Computed values

orthorhombic NiTaB₂ [#62], CB electrons | HSE06 + spin-orbit coupling | Seebeck coefficient α for a doping density of 1e+18/cm³ at 600 K 8 μV/K | Seebeck coefficient α for a doping density of 1e+19/cm³ at 600 K 8 μV/K | Seebeck coefficient α for a doping density of 1e+20/cm³ at 600 K 8 μV/K | Seebeck coefficient α for a doping density of 1e+21/cm³ at 600 K 5 μV/K
orthorhombic IrCoCuS₄ [#74] | r2SCAN meta-GGA | abs(C_Q) for Co 34.8 MHz | highest Co NQR frequency 7.39 MHz